Computed values

compound, symmetry, functional, result
Th2BeSiC, P21/m, r2SCAN meta-GGA, field gradient Vzz (C) -0.81 ×10²¹ V/m²; field gradient's asymmetry (C) 0.69
K2CaSn2S4, C2/m, r2SCAN+rVV10, field gradient Vzz (K) 2.28 ×10²¹ V/m²; field gradient's asymmetry (K) 0.82; quadrupole coupling size (K) 3.33 MHz; highest NQR line (K) 1.84 MHz; field gradient Vzz (Ca) 0.99 ×10²¹ V/m²; field gradient's asymmetry (Ca) 0.02
KF4, P4/mbm, r2SCAN meta-GGA, field gradient Vzz (K) -0.85 ×10²¹ V/m²; field gradient's asymmetry (K) 0.80; quadrupole coupling size (K) 1.25 MHz; highest NQR line (K) 0.686 MHz
La4Cd2TlIn, R-3m, r2SCAN meta-GGA, field gradient Vzz (Cd) 0.01 ×10²¹ V/m²; field gradient Vzz (Tl) 0.15 ×10²¹ V/m²; field gradient's asymmetry (Tl) 0.00; field gradient Vzz (In) -0.08 ×10²¹ V/m²; field gradient's asymmetry (In) 0.00; quadrupole coupling size (In) 1.51 MHz
Y2AuAl, P4/mmm, r2SCAN meta-GGA, field gradient Vzz (Y) -1.49 ×10²¹ V/m²; field gradient's asymmetry (Y) 0.80; field gradient Vzz (Al) 0.45 ×10²¹ V/m²; field gradient's asymmetry (Al) 0.00; quadrupole coupling size (Al) 1.60 MHz; highest NQR line (Al) 0.479 MHz
Cs2RbScF6, Fm-3m, r2SCAN meta-GGA, field gradient Vzz (Cs) 0.00 ×10²¹ V/m²; field gradient Vzz (Rb) 0.00 ×10²¹ V/m²; field gradient Vzz (Sc) 0.00 ×10²¹ V/m²; field gradient Vzz (F) 1.26 ×10²¹ V/m²; field gradient's asymmetry (F) 0.00
Pu2AsS, R-3m, r2SCAN meta-GGA, field gradient Vzz (As) 0.28 ×10²¹ V/m²; field gradient's asymmetry (As) 0.00; quadrupole coupling size (As) 2.12 MHz; highest NQR line (As) 1.06 MHz; field gradient Vzz (S) -1.05 ×10²¹ V/m²; field gradient's asymmetry (S) 0.00
Nb2MoRu, P4/mmm, r2SCAN meta-GGA, field gradient Vzz (Nb) 0.07 ×10²¹ V/m²; field gradient's asymmetry (Nb) 0.00; quadrupole coupling size (Nb) 0.535 MHz; highest NQR line (Nb) 0.089 MHz; field gradient Vzz (Mo) 6.20 ×10²¹ V/m²; field gradient's asymmetry (Mo) 0.00
ScHf2N3, P-3m1, r2SCAN meta-GGA, field gradient Vzz (Sc) 0.11 ×10²¹ V/m²; field gradient's asymmetry (Sc) 0.00; quadrupole coupling size (Sc) 0.591 MHz; highest NQR line (Sc) 0.127 MHz; field gradient Vzz (Hf) 0.03 ×10²¹ V/m²
Nb2V4Ge3C3, C2/c, r2SCAN meta-GGA, field gradient Vzz (Nb) -1.42 ×10²¹ V/m²; field gradient's asymmetry (Nb) 0.27; quadrupole coupling size (Nb) 11.0 MHz; highest NQR line (Nb) 1.82 MHz
Cs2Li2HfS4, C2/m, r2SCAN meta-GGA, field gradient Vzz (Cs) -10.4 ×10²¹ V/m²; field gradient's asymmetry (Cs) 0.18; quadrupole coupling size (Cs) 0.864 MHz; highest NQR line (Cs) 0.185 MHz; field gradient Vzz (Li) -0.06 ×10²¹ V/m²; field gradient's asymmetry (Li) 0.54
RbNaMgO2, C2/c, r2SCAN meta-GGA, field gradient Vzz (Rb) 4.99 ×10²¹ V/m²; field gradient's asymmetry (Rb) 0.43; quadrupole coupling size (Rb) 16.1 MHz; highest NQR line (Rb) 8.30 MHz; field gradient Vzz (Na) 2.31 ×10²¹ V/m²; field gradient's asymmetry (Na) 0.36
ScZrRh6, P63/mmc, r2SCAN meta-GGA, field gradient Vzz (Sc) -0.12 ×10²¹ V/m²; field gradient's asymmetry (Sc) 0.00; quadrupole coupling size (Sc) 0.649 MHz; highest NQR line (Sc) 0.139 MHz; field gradient Vzz (Zr) -0.56 ×10²¹ V/m²; field gradient's asymmetry (Zr) 0.00
C2AS, P21, r2SCAN meta-GGA, field gradient Vzz (Si) -2.80 ×10²¹ V/m²; field gradient's asymmetry (Si) 0.16
Hf3Rh2Ir, P-3m1, r2SCAN meta-GGA, field gradient Vzz (Rh) 0.37 ×10²¹ V/m²; field gradient's asymmetry (Rh) 0.00
HfTi2ZnN, P4/mmm, r2SCAN meta-GGA, field gradient Vzz (N) 0.85 ×10²¹ V/m²; field gradient's asymmetry (N) 0.00; quadrupole coupling size (N) 0.421 MHz; highest NQR line (N) 0.315 MHz
K2SnF6, P-3m1, r2SCAN meta-GGA, field gradient Vzz (F) 10.7 ×10²¹ V/m²; field gradient's asymmetry (F) 0.11
ZnRuTeO6, P42nm, r2SCAN meta-GGA, field gradient Vzz (Zn) 1.97 ×10²¹ V/m²; field gradient's asymmetry (Zn) 0.59; quadrupole coupling size (Zn) 5.82 MHz; highest NQR line (Zn) 1.65 MHz; field gradient Vzz (Ru) 17.1 ×10²¹ V/m²; field gradient's asymmetry (Ru) 0.06
CsBaHgBr5, C2/c, r2SCAN+rVV10, field gradient Vzz (Cs) 5.48 ×10²¹ V/m²; field gradient's asymmetry (Cs) 0.65; quadrupole coupling size (Cs) 0.455 MHz; highest NQR line (Cs) 0.093 MHz; field gradient Vzz (Ba) -11.1 ×10²¹ V/m²; field gradient's asymmetry (Ba) 0.22
MgRh4Ir3, C2/m, r2SCAN meta-GGA, field gradient Vzz (Mg) 0.53 ×10²¹ V/m²; field gradient's asymmetry (Mg) 0.01; quadrupole coupling size (Mg) 2.54 MHz; highest NQR line (Mg) 0.761 MHz
Fe3F8·2H2O, P-1, r2SCAN+U, field gradient Vzz (O) -15.2 ×10²¹ V/m²; field gradient's asymmetry (O) 0.65; quadrupole coupling size (O) 9.43 MHz; highest NQR line (O) 2.64 MHz
Sr2Cu2Si, C2/c, r2SCAN meta-GGA, field gradient Vzz (Sr) 3.91 ×10²¹ V/m²; field gradient's asymmetry (Sr) 0.77; quadrupole coupling size (Sr) 28.8 MHz; highest NQR line (Sr) 4.57 MHz; field gradient Vzz (Cu) 8.38 ×10²¹ V/m²; field gradient's asymmetry (Cu) 0.15
TlAc2PuO8, P2/m, r2SCAN meta-GGA, field gradient Vzz (Tl) -80.0 ×10²¹ V/m²; field gradient's asymmetry (Tl) 0.19; field gradient Vzz (Ac) 17.1 ×10²¹ V/m²; field gradient's asymmetry (Ac) 0.57
ordered Sr0.95Ca0.05, P4/mmm, r2SCAN meta-GGA, field gradient Vzz (Ca) 0.16 ×10²¹ V/m²; field gradient's asymmetry (Ca) 0.00; quadrupole coupling size (Ca) 0.153 MHz; highest NQR line (Ca) 0.033 MHz